Computed values

Sr2NiTeO6 (space group I4/m) / r2SCAN+U and HSE06 / wavenumber of the most intense infrared band 660 cm-1 / absolute infrared intensity of the most intense band 1766 km/mol / infrared intensity sum 6522 km/mol / highest polar LO phonon frequency 754 cm-1
intermetallic CaNi2Ga (space group R-3m, rhombohedral) / DFT-r2SCAN / average volume of calcium atoms by Bader partitioning 15.0 Å^3 / average volume of nickel atoms by Bader partitioning 18.4 Å^3 / average volume of gallium atoms by Bader partitioning 19.5 Å^3
RbNa2BiF6 (rubidium sodium bismuth fluoride) (space group R3, rhombohedral) / DFT-r2SCAN / energy above the convex hull 16 meV per atom / cohesive energy per atom 3.87 eV/atom / mass density 4.62 g/cc / energy of formation including the spin-orbit interaction -2.773 eV/atom
K2GeSe3 (space group P-1, triclinic), N_Se defect, site 2i at 0.28 0.96 0.47, in the growth that favours it most / r2SCAN+rVV10 with HSE06 band edges / E_form at the VBM (q = 0) 2.93 eV / E_form at the VBM (q = -1) 4.07 eV
Sn2O(C4O4)·H2O (space group C2/m, monoclinic) / r2SCAN+rVV10 and r2SCAN / Fröhlich α (holes) 3.05 / polaron binding energy Ep (holes) 126 meV / hole polaron effective mass 1.5 mₑ / average longitudinal optical (LO) phonon energy 40 meV
LiPbAuSe2 (space group P2/c) / r2SCAN+rVV10 / atomic volume 24 Å³ per atom
Zr3InN (zirconium indium nitride) (space group C2/m, monoclinic) / DFT-r2SCAN / plasma frequency 2.58 eV / root-mean-square Fermi velocity 3.60 ×10⁵ m/s / electrical resistivity times electron MFP 28.4 ×10⁻¹⁶ Ω m² / minimum plasma frequency 1.41 eV / largest principal plasma frequency 3.51 eV / ρ0λ along the best axis 16.2 ×10⁻¹⁶ Ω m²
NaCl(100) (Fm-3m) covered by Nb5Se4(100) (I4/m), coincidence cell 3 / r2SCAN+rVV10 (remark: this method failed a lab check: work of separation) / work of separation 0.132 J/m²
K3CoBr5 (potassium cobalt bromide) (space group I4/mcm, tetragonal) / r2SCAN+U+rVV10 / energy above the convex hull 5 meV per atom / mass density 3.42 g/cc
ScMn2B2 (scandium manganese boride) (space group I4/mmm, tetragonal) / r2SCAN+DMFT at 600 K with a fixed double counting / DMFT magnetic-ion character of the band-edge states (lesser of the two edge values, 0 if there is no gap or a broad band defines it) 0.00 %
intermetallic PdCu5Zn6 (space group Cmmm, orthorhombic) / DFT-r2SCAN / closest Cu–Zn contact distance 2.53 Å / closest Pd–Zn contact distance 2.59 Å
intermetallic Mg3RhPt2 (space group P4/mmm, tetragonal) / DFT-r2SCAN / mean atoms-in-molecules (AIM) charge on Mg 1.61 e / mean atoms-in-molecules (AIM) charge on Rh -1.58 e / mean atoms-in-molecules (AIM) charge on Pt -1.63 e
C21H19P (space group P1) / r2SCAN+rVV10 / compression modulus 12 GPa
intermetallic Co3Ga2 (space group I4/mmm, tetragonal) / r2SCAN+rVV10 / calculated E_gap 0.0 eV
Nd3NiGaS7 (neodymium nickel gallium sulfide) (space group P63, hexagonal), at 600 K / DFT-r2SCAN / median mean free path of heat-carrying phonons 16 nm / v_median of heat-carrying phonons 2.2 km/s / median relaxation time of heat-carrying phonons 6.4 ps
TlSc2InTe3Se (space group R3m, rhombohedral) / DFT-r2SCAN / formation energy from the elements -1.1 eV/atom
Gd2Zn(SO4)2(TeO3)2 (space group P-1, triclinic), at 300 K / DFT-r2SCAN / heat capacity at constant volume (Cv) 2.13 MJ/(m³ K)
Na4AgPd3O8 (space group C2/m) / DFT-r2SCAN / electron effective mass m* 13.00 mₑ
intermetallic BaRh2Bi2 (space group I4/mmm, tetragonal) / r2SCAN+rVV10 / N(EF) with SOC 1.03 per eV per atom
intermetallic Au4Ga2Sn (space group Cmmm, orthorhombic) / DFT-r2SCAN / occupation n_5s per Sn atom 1.7 / tin 5s band centre (filled states only, Fermi level at zero) -6.41 eV / occupation n_5p per Sn atom 2.3 / tin 5p band centre (filled states only, Fermi level at zero) -3.53 eV
intermetallic Th2Pd2In (space group P4/mbm, tetragonal) / DFT-r2SCAN / interband contribution to ε2 at 0.5 eV 65 / interband contribution to ε2 at 0.75 eV 48 / interband contribution to ε2 at 1 eV 42 / interband contribution to ε2 at 1.25 eV 30 / interband contribution to ε2 at 1.5 eV 27 / interband contribution to ε2 at 2 eV 19
intermetallic Ni5PdIn2 (space group I4/mmm, tetragonal) / DFT-HSE06 (remark: doubtful) / formation energy from the elements -0.2 eV/atom
Ru2GaSb (ruthenium gallium antimonide) (space group Fm-3m, cubic) / DFT-r2SCAN / closest Ru–Ga contact distance 2.70 Å / closest Ru–Sb contact distance 2.70 Å
Cd4TeSeS2 (space group I-42m, tetragonal) / r2SCAN+rVV10 and r2SCAN / electron Fröhlich coupling constant 0.407 / polaron binding energy E_pol (electron) 12 meV / polaron-renormalized electron effective mass 0.12 mₑ / Fröhlich α (holes) 0.931 / polaron binding energy Ep (holes) 28 meV